When Cu2AgTeS (P21/m) is calculated with r2SCAN, the quadrupole coupling size (S) is 2.90 MHz and the highest NQR line (S) is 1.46 MHz.
When FePbF5 (C2/c) is calculated with r2SCAN+U shifted to the HSE06 gap, the refractive index at 589 nm (at 12° from c) is 1.66, the refractive index at 589 nm (along b) is 1.68 and the refractive index at 589 nm (at 33° from a) is 1.72.
We ran r2SCAN on InBa3B9O18 (P63/m) (remark: has imaginary modes) and found that its most imaginary phonon frequency is -34 cm-1 and its highest phonon frequency is 1549 cm-1.
When HfRh5Zn4 (P4/mmm) is calculated with r2SCAN, the states at Fermi level with spin-orbit coupling is 0.37 per eV per atom and the cohesive energy with spin-orbit coupling is 4.41 eV/atom.
When the TiN(100)/MgO2H2(0001) interface is calculated with r2SCAN+rVV10 with HSE06 band edges (remark: this method failed a lab check: a barrier's change between two metals on one substrate), the electron barrier is 2.47 eV and the hole barrier is 4.08 eV.
We ran r2SCAN+rVV10 on SrAs (P-6m2) and found that its energy above hull is 31 meV/atom, its cohesive energy is 3.77 eV/atom and its density is 4.40 g/cm³.
When dicobalt phosphide (Pm) is calculated with r2SCAN, the log moment slope with log volume is 1.24 and the hydrostatic bulk modulus is 222 GPa.
We ran HSE06 on the N(O) defect in amorphous N18.18O45.45Si36.36 (averaged over sites) (remark: this method missed its lab check in oxides; a learned potential made the glass; HSE06 spreads holes too much in silica; only 1 of 6 sites gave a value) and found that its vertical level above valence band (charge 0 to +1) is -0.55 eV and its vertical level below conduction band (charge 0 to +1) is 6.25 eV.